Compound  Symmetry  Theory  Result  observed
RaSrP$_{6}$  Cm  HSE  calculated least direct gap 0.65 eV; calculated band gap with spin-orbit coupling 0.60 eV; calculated least direct gap with spin-orbit coupling 0.66 eV  -
Sr$_{3}$CrN$_{4}$  Pmn2$_{1}$  r²SCAN  calculated least direct gap 1.76 eV  -
ordered In$_{1.5}$Al$_{0.5}$F$_{3}$  Fm-3m  HSE  calculated least direct gap 3.32 eV; calculated band gap with spin-orbit coupling 2.98 eV  -
NaGa3O2F6  P-3m1  HSE  calculated least direct gap 6.27 eV; calculated band gap with spin-orbit coupling 6.27 eV  -
CaMgS2  R-3m  HSE  calculated least direct gap 4.69 eV; calculated band gap with spin-orbit coupling 3.79 eV  -
ordered W$_{0.5}$Mo$_{0.5}$O$_{3}$  R3m  r²SCAN  calculated least direct gap 2.38 eV; calculated band gap with spin-orbit coupling 2.26 eV  -
MnZr$_{2}$TiS$_{6}$  R3  HSE  calculated least direct gap 0.60 eV  -
ZnSc$_{2}$S$_{4}$ thiospinel  -  r²SCAN  calculated least direct gap 0.93 eV  optical gap = 2.1 eV (spinel, optical absorption)
NaMgZn$_{2}$GaO$_{5}$  P2$_{1}$  HSE  calculated least direct gap 3.73 eV  -
InSb$_{3}$O$_{6}$  C2  HSE  calculated least direct gap 3.57 eV  -
RbVCl$_{3}$  P6$_{3}$/mmc  GW (G0W0 from r²SCAN)  calculated least direct gap 4.62 eV; calculated band gap with spin-orbit coupling 4.60 eV; quasiparticle weight at valence top 0.73; quasiparticle weight at conduction bottom 0.73  -
YAcGaN3  C2/c  HSE  calculated least direct gap 3.01 eV; calculated band gap with spin-orbit coupling 2.83 eV  -